Simulation summary

| crystal | space group | functional | net magnetic moment [μB/formula unit] |
|---|---|---|---|
| Pb2GeCl6 | P31m | r²SCAN+rVV10 | 0.00 |